Computed values

AtLiNi₂O₆ (R3, no. 146) / r2SCAN+U / m_e* in the ab plane: 0.61 m_0 / m_e* along c: 0.62 m_0
C₁₈H₁₅AlCl₃P (P-1, no. 2) / r2SCAN+rVV10 / m_e* at 15° from b: 5.3 m_0 / electron mass 26° off the [1−1−1] direction: 11 m_0 / m_e* at 21° from the (100) plane normal: 24 m_0